Simulation summary

tetragonal Na4UO5 (I4/m) by r2SCAN+rVV10 → B0 64 GPa
LaLuY2O6 (Pm), -0.5% uniaxial strain along [100] by DFT-PBEsol → lowest optical phonon frequency at Γ (imaginary shown as negative) 81.08 cm^-1, mean electronic dielectric constant ε∞ 4.657, n_avg (long-wavelength limit, mean over directions) 2.158
tetragonal BaFeAsO (P4/nmm) by hybrid DFT (HSE06) → calculated Eg 0.00 eV
trigonal ScSiTe3 (P-31m), substitutional oxygen on the tellurium site (O_Te), growth conditions giving the lowest defect formation energy by r2SCAN+rVV10 with HSE06 band edges → ΔEf(q = 0) with the Fermi energy at the VBM 1.57 eV, ΔEf(q = -1) with the Fermi energy at the VBM 3.42 eV, ΔEf(q = -2) with the Fermi energy at the VBM 4.64 eV
monoclinic La2MgPtO6 (P21/c), antisite platinum on the lanthanum sublattice (Pt_La), growth conditions giving the lowest defect formation energy by r2SCAN with HSE06 band edges → ΔEf(q = +2) with the Fermi energy at the VBM 1.86 eV, ΔEf(q = +1) with the Fermi energy at the VBM 1.56 eV, ΔEf(q = 0) with the Fermi energy at the VBM 2.86 eV, ΔEf(q = -1) with the Fermi energy at the VBM 4.31 eV, ΔEf(q = -2) with the Fermi energy at the VBM 7.08 eV, ΔEf(q = -3) with the Fermi energy at the VBM 10.00 eV
monoclinic Cs4ON10(20-1) surface (C2) by r2SCAN+rVV10 (remark: perhaps lowered by a distortion) → surface energy 0.28 J m⁻²
hexagonal Ta2BS (P63/mmc) by DFT (r2SCAN) → smallest principal plasma frequency 4.48 eV, largest principal value of the plasma frequency tensor 5.67 eV, plasma energy along the a direction 5.67 eV, plasma frequency for light polarized along b 5.67 eV, unscreened plasma frequency along c 4.48 eV, root-mean-square Fermi speed ⟨v_F²⟩^(1/2) 7.30 10⁵ m/s
cubic NaH(100)/cubic CaO(100) by r2SCAN+rVV10 → work per unit area to separate the interface into two free surfaces 1.04 J m⁻², shortest interatomic distance across the interface 2.38 angstrom, interface dipole 0.251 eV